Compound & Space group & experiment & Functional & Result \\
\hline
CuBe₄ & P3̄m1 & - & isotropic Eliashberg theory in r²SCAN & superconducting critical temperature Tc (isotropic Migdal–Eliashberg, r2SCAN) 0.3 K \\
Re₆CoB₂ & Pbcn & - & r2SCAN & D_calc 18.33 g/cm^3; energy above the lowest-energy combination of other phases 106 meV per atom; atomisation energy per atom 7.02 eV/atom; electronic DOS g(EF) 0.64 per eV per atom \\
La₄O₄Se₃ & Amm2 & density = 6.18 g/cm³ (X-ray density) & r2SCAN & D_calc 6.11 g/cm^3; energy above the lowest-energy combination of other phases -37 meV per atom; atomisation energy per atom 6.28 eV/atom \\
LiNi₂ScO₄ & Cmmm & - & r²SCAN+U & calculated energy gap 3.51 eV \\